Computed values

Q: What does DFT-r2SCAN give for Sc8CTe4S3 (R-3m, No. 166)?
A: The EFG Vzz (C) is -0.01 ×10²¹ V/m², the EFG Vzz (S) is -1.61 ×10²¹ V/m², the asymmetry parameter of the electric field gradient at S is 0.88, the absolute value of eQV_zz/h at the sulfur nucleus is 2.70 MHz and the frequency of the uppermost S NQR line is 1.51 MHz.

Task: estimate the DFT-PBEsol result for Al3Ag (P6_3/mmc, No. 194).
Answer: reflectivity R(λ = 589 nm) 88.87 %, real part of the complex refractive index at 589 nm 1.107, imaginary part of the refractive index at 589 nm 5.946, real part of the complex refractive index at 193 nm 0.478 and imaginary part of the refractive index at 193 nm 1.703

Task: estimate the DFT-r2SCAN result for Zn8Pt3Sr3 (Immm, No. 71).
Answer: interband contribution to ε2 at 3 eV 7.9 and interband contribution to ε2 at 5 eV 4.4

Q: What does DFT-r2SCAN give for Au2Ag (Pnma, No. 62)?
A: The resistivity × MFP, worst axis is 12.8 ×10⁻¹⁶ Ω m².

Q: What does DFT-r2SCAN give for Sn2Au6Ag (C2/m, No. 12)?
A: The reflectance at 450 nm is 67 %, the reflectance at 550 nm is 73 %, the reflectance at 633 nm is 75 % and the reflectance at 650 nm is 74 %.

Task: estimate the DFT-r2SCAN result for gadolinium orthogallate (Pnma, No. 62).
Answer: absolute value of eQV_zz/h at the gallium nucleus 6.22 MHz and frequency of the uppermost Ga NQR line 3.23 MHz

Task: estimate the DFT-r2SCAN result for RhCaSi2 (Pnma, No. 62).
Answer: resistivity × MFP, worst axis 34.4 ×10⁻¹⁶ Ω m²

Task: estimate the r2SCAN+U result for BaCaVO(PO4)2 (P21/c).
Answer: rms atomic displacement of barium per Cartesian direction at 298 K 0.097 angstrom, rms atomic displacement of calcium per Cartesian direction at 298 K 0.085 angstrom, rms atomic displacement of vanadium per Cartesian direction at 298 K 0.073 angstrom, rms atomic displacement of phosphorus per Cartesian direction at 298 K 0.076 angstrom and rms atomic displacement of oxygen per Cartesian direction at 298 K 0.101 angstrom

Task: estimate the DFT-r2SCAN result for Ca2Cd5 (Ibam).
Answer: theoretical density 6.05 g/cm3, formation energy with respect to competing phases 52 meV per atom, atomization energy per atom 1.65 eV atom⁻¹ and density of states at the Fermi level 0.46 per eV per atom

Task: estimate the DFT-HSE06 result for Ti substituting for In (next to 3 As and 1 Sb) in In8As7Sb (P-4m2) (1 in 16) (remark: doubtful).
Answer: computed maximum gap around the Fermi energy 0.568 eV

Task: estimate the r2SCAN+rVV10 result for the orthorhombic NiFe2O4(100) [spinel (110)]/tetragonal AlInAs2(112) [zincblende (110)] interface.
Answer: ideal work of separation (W_sep) 1.61 J/m^2, shortest interatomic distance across the interface 1.78 angstrom and interface dipole 0.21 eV

Q: What does DFT-r2SCAN give for IrZrLa2P2O2 (P-4m2, No. 115)?
A: The optical dielectric constant (real part, 633 nm) is 6.1 and the ε2 at 633 nm is 4.8.

Task: estimate the DFT-r2SCAN result for GaFe5 (C2/m, No. 12).
Answer: ΔHf -0.09 eV atom⁻¹

Task: estimate the PET-OMat-S (machine-learned potential) result for CoTa7 (Im-3m, No. 229).
Answer: average volume per atom 17.3 Å³ per atom

Task: estimate the DFT-r2SCAN result for lithium nitridoferrate(II) (P-1, No. 2) (temperature: 300 K).
Answer: heat-carrier mean free path (median) 17 nm, median vg (heat carriers) 3.4 km/s and median relaxation time τ of the heat carriers 4.7 ps

Q: What does DFT-r2SCAN give for the 121Sb Mössbauer spectrum of InPt5Sb (P4/mmm, No. 123)?
A: The Sb Mössbauer shift δ (w.r.t. InSb) is 3.06 mm/s, the quadrupolar coupling constant at the Sb nucleus is 0.57 mm/s, the EFG Vzz (Sb) is -1.31 ×10²¹ V/m² and the asymmetry parameter of the electric field gradient at Sb is 0.00.